monoclinic Eu₂SiO₄ | r²SCAN | net moment per formula unit: 14.0 μB
LaGaC₃ (P6/mmm) | r²SCAN | net moment per formula unit: 0.00 μB
Tc₃P (I4̄2m) | r²SCAN | net moment per formula unit: 0.00 μB
β-MnO₂ (P4₂/mnm) | r²SCAN | net moment per formula unit: 0.00 μB
ThPd₂Zn₉ (I4₁/amd) | r²SCAN | net moment per formula unit: 0.00 μB
Li2SrBr4 (C2/m) | r2SCAN+rVV10 | net moment per formula unit: 0.00 μB
AsOCl (P2₁/c) | r2SCAN+D4 | net moment per formula unit: 0.00 μB
Rh6Sn5Bi (P31m) | r²SCAN | net moment per formula unit: 0.00 μB
Co2WCl7 (P2/c) | r2SCAN+U+rVV10 | net moment per formula unit: 6.0 μB
V₄SiC₂ (Cmcm) | r²SCAN | net moment per formula unit: 0.00 μB
CsKCoH₃ (P3̄) | r²SCAN (remark: the magnetic order is undecided) | net moment per formula unit: 0.14 μB
Sr₃SiS₄ (Pmmm) | r²SCAN | net moment per formula unit: 0.00 μB
L21 Fe₂TiGa | r²SCAN | net moment per formula unit: 3.69 μB
orthorhombic Li₂NiO₂ | r²SCAN | net moment per formula unit: 0.00 μB
SmAg7Mn7ScF48 (P1) | r²SCAN (remark: 4f moments left out) | net moment per formula unit: 14.00 μB
MnSbTe2Br (P3m1) | r2SCAN+rVV10 | net moment per formula unit: 0.00 μB